DFT results

When Ca3Mn2W2O12 (P1) is calculated with r2SCAN+U shifted to the HSE06 gap, the photon energy hν at the 1 per micron onset of direct absorption is 2.86 eV, the calculated energy difference ΔE (absorption onset minus band gap) is 0.22 eV, the photon energy hν at the 10 per micron onset of direct absorption is 4.03 eV, the absorption coefficient at 589 nm from direct transitions is 0.00 per μm and the theoretical maximum power conversion efficiency of a 0.5 μm thick solar cell from direct absorption is 5.4 %.
We ran r2SCAN shifted to the HSE06 gap on Pb2GdSbO6 (C2/m) and found that its photon energy hν at the 1 per micron onset of direct absorption is 3.49 eV, its calculated energy difference ΔE (absorption onset minus band gap) is 0.23 eV, its photon energy hν at the 10 per micron onset of direct absorption is 4.40 eV, its absorption coefficient at 589 nm from direct transitions is 0.00 per μm and its theoretical maximum power conversion efficiency of a 0.5 μm thick solar cell from direct absorption is 1.1 %.
We ran r2SCAN+rVV10 shifted to the HSE06 gap on C8H12ClN3O3S (P21) and found that its photon energy hν at the 1 per micron onset of direct absorption is 4.01 eV, its calculated energy difference ΔE (absorption onset minus band gap) is 0.02 eV, its photon energy hν at the 10 per micron onset of direct absorption is 4.57 eV, its absorption coefficient at 589 nm from direct transitions is 0.00 per μm and its theoretical maximum power conversion efficiency of a 0.5 μm thick solar cell from direct absorption is 0.0 %.
We ran r2SCAN+U shifted to the HSE06 gap on LaFeO3 (P4mm) and found that its photon energy hν at the 1 per micron onset of direct absorption is 3.83 eV, its calculated energy difference ΔE (absorption onset minus band gap) is 0.12 eV, its photon energy hν at the 10 per micron onset of direct absorption is 3.89 eV, its absorption coefficient at 589 nm from direct transitions is 0.00 per μm and its theoretical maximum power conversion efficiency of a 0.5 μm thick solar cell from direct absorption is 0.2 %.
We ran r2SCAN+rVV10 shifted to the HSE06 gap on Cs2ReCl5F (I4mm) and found that its photon energy hν at the 1 per micron onset of direct absorption is 3.37 eV, its calculated energy difference ΔE (absorption onset minus band gap) is 0.28 eV, its photon energy hν at the 10 per micron onset of direct absorption is 3.41 eV, its absorption coefficient at 589 nm from direct transitions is 0.00 per μm and its theoretical maximum power conversion efficiency of a 0.5 μm thick solar cell from direct absorption is 1.2 %.
When CsRb2PdCl5 (P4/mbm) is calculated with r2SCAN+rVV10 shifted to the HSE06 gap, the photon energy hν at the 1 per micron onset of direct absorption is 3.44 eV, the calculated energy difference ΔE (absorption onset minus band gap) is 0.08 eV, the photon energy hν at the 10 per micron onset of direct absorption is 3.94 eV, the absorption coefficient at 589 nm from direct transitions is 0.00 per μm and the theoretical maximum power conversion efficiency of a 0.5 μm thick solar cell from direct absorption is 1.1 %.
We ran r2SCAN+rVV10 shifted to the HSE06 gap on Ca2PbCdCl8 (P2/m) and found that its photon energy hν at the 1 per micron onset of direct absorption is 5.23 eV, its calculated energy difference ΔE (absorption onset minus band gap) is 0.26 eV, its photon energy hν at the 10 per micron onset of direct absorption is 5.38 eV, its absorption coefficient at 589 nm from direct transitions is 0.00 per μm and its theoretical maximum power conversion efficiency of a 0.5 μm thick solar cell from direct absorption is 0.0 %.
We ran r2SCAN+U+rVV10 shifted to the HSE06 gap on KBa2CrCl8 (P-1) and found that its photon energy hν at the 1 per micron onset of direct absorption is 3.62 eV, its calculated energy difference ΔE (absorption onset minus band gap) is 0.03 eV, its photon energy hν at the 10 per micron onset of direct absorption is 4.47 eV, its absorption coefficient at 589 nm from direct transitions is 0.00 per μm and its theoretical maximum power conversion efficiency of a 0.5 μm thick solar cell from direct absorption is 0.6 %.